{"compound": "Ni(001)/ScN(001) interface", "method": "r2SCAN+rVV10", "remark": "this method failed its lab check", "ideal work of separation [J/m²]": 2.12, "interfacial work of adhesion (bounded above by 2γ of the metal) [J/m²]": 2.12, "Young contact angle θY [degrees]": 106}
{"compound": "Cu(100)/Y₂O₃(110) interface", "method": "r2SCAN+rVV10", "remark": "this method failed a lab check: work of separation", "ideal work of separation [J/m²]": 1.21}
{"compound": "Ac(100)/InGaN₂(100) [wurtzite (11-20)] interface", "method": "r2SCAN+rVV10", "remark": "this method failed a lab check: work of separation", "ideal work of separation [J/m²]": 3.01}
{"compound": "Mo₃Ge(100)/Ni(100) interface", "method": "r2SCAN+rVV10", "ideal work of separation [J/m²]": 4.77, "shortest nearest-neighbor distance across the interface [Å]": 2.34, "contact potential across the interface [eV]": -0.375}
{"compound": "Ta₃AlC₂(0001)/MoC(101̄1) interface", "method": "r2SCAN+rVV10", "ideal work of separation [J/m²]": 5.19, "shortest nearest-neighbor distance across the interface [Å]": 2.30, "contact potential across the interface [eV]": 1.07}
{"compound": "IrO₂(110)/CuAu₃(100) interface", "method": "r2SCAN+rVV10", "ideal work of separation [J/m²]": 2.19, "shortest nearest-neighbor distance across the interface [Å]": 1.86, "contact potential across the interface [eV]": 1.08}
{"compound": "Pd₂B(010)/BaO(100) interface", "method": "r2SCAN+rVV10", "remark": "this method failed a lab check: work of separation", "ideal work of separation [J/m²]": 0.950}
{"compound": "Ar(100)/BaTe(100) interface", "method": "r2SCAN+rVV10", "ideal work of separation [J/m²]": 0.104, "shortest nearest-neighbor distance across the interface [Å]": 3.58, "interface dipole potential [eV]": -0.145}
{"compound": "Co₂MnSi(111)/rhombohedral Al₂O₃(0001) interface", "method": "r2SCAN+rVV10", "remark": "this method failed a lab check: work of separation", "ideal work of separation [J/m²]": 1.83}
{"compound": "SrY₂O₄(100)/CrGeTe₃(0001) interface", "method": "r2SCAN+rVV10", "ideal work of separation [J/m²]": 0.33, "shortest nearest-neighbor distance across the interface [Å]": 3.30, "interface dipole potential [eV]": -0.55}
{"compound": "Mo(100)/Ba₃As₂O₈(011̄2) interface", "method": "r2SCAN+rVV10", "remark": "this method failed a lab check: work of separation", "ideal work of separation [J/m²]": 1.16}
{"compound": "CrO₂(100)/monoclinic ZrO₂(110) interface", "method": "r2SCAN+rVV10", "remark": "this method failed a lab check: work of separation", "ideal work of separation [J/m²]": 1.02}
{"compound": "Pca21 HfO2(100) on R-3m Sb2Te2Se(0001)", "method": "r2SCAN+rVV10", "ideal work of separation [J/m²]": 0.268, "shortest nearest-neighbor distance across the interface [Å]": 3.12, "interface dipole potential [eV]": 0.299}
{"compound": "TiAlN₂(001) [rock salt (100)]/PbF₂(111) interface", "method": "r2SCAN+rVV10", "remark": "this method failed a lab check: work of separation", "ideal work of separation [J/m²]": 1.70}
{"compound": "SrMg₂As₂(0001)/Ba₂NF(0001) interface", "method": "r2SCAN+rVV10", "ideal work of separation [J/m²]": 1.02, "shortest nearest-neighbor distance across the interface [Å]": 1.89, "interface dipole potential [eV]": 0.908}
{"compound": "Al(111)/TaO₂(101) interface, coincidence cell 2", "method": "r2SCAN+rVV10", "ideal work of separation [J/m²]": 1.90, "shortest nearest-neighbor distance across the interface [Å]": 1.88, "contact potential across the interface [eV]": 0.766}